Computed values

According to r²SCAN+U, V2TiLi2O6 (#12) has a total spin moment of 0.00 μB per formula unit.
At the r²SCAN+U level, Cs12Cr5O16F7 (R3) (remark: the magnetic order is undecided) shows a total spin moment of 3.00 μB per formula unit.
According to r²SCAN+D4, AlGeS (R-3m) has a total spin moment of 0.00 μB per formula unit.
At the r²SCAN+rVV10 level, CsZr3InBi4 (P6/mmm) (remark: the magnetic order is undecided) shows a total spin moment of 1.19 μB per formula unit.
According to r²SCAN+U, CeLiK2Cl6 (#14) has a total spin moment of 1.0 μB per formula unit.
According to r²SCAN, Rb2GaH3 (R3m) has a total spin moment of 0.00 μB per formula unit.
At the GGA-PBEsol level, Fe3LaSr2O9 (#164) (remark: other calculations of this phase find no net moment) shows a total spin moment of 9.61 μB per formula unit.
At the r²SCAN level, Al8Cu3Pt2Co3 (#25) (remark: another spin order may be lower) shows a total spin moment of 2.12 μB per formula unit.
According to r²SCAN, NiCo3As12 (#148) has a total spin moment of 0.63 μB per formula unit.
At the r²SCAN level, Mo8Pd7Nb4Se8S16 (#160) shows a total spin moment of 0.00 μB per formula unit.
According to r²SCAN, Li4TcO5 (I4/m) has a total spin moment of 0.00 μB per formula unit.
According to r²SCAN, InNi4PaH (#216) has a total spin moment of 0.00 μB per formula unit.